Q: What does r²SCAN give for rhombohedral Pb2GaNbO6 in R3m?
A: The maximum eigenvalue of the hole effective-mass tensor is 0.94 mₑ, the vertical energy spacing from the valence band edge to the next band below is 0.00 eV, the closest approach in energy of the next band to the lowest conduction band in the vicinity of the CBM is 0.00 eV, the smallest separation ΔE_min to the next band for near-edge hole states is 0.00 eV, the abs(Ec↑ − Ec↓) is 0.00 eV and the depth of the highest opposite-spin valence state below the valence band maximum is 0.00 eV.

Q: What does r²SCAN give for orthorhombic CaZn2O3 in Pmn2_1?
A: The maximum eigenvalue of the hole effective-mass tensor is 4.889 mₑ and the vertical energy spacing from the valence band edge to the next band below is 0.05 eV.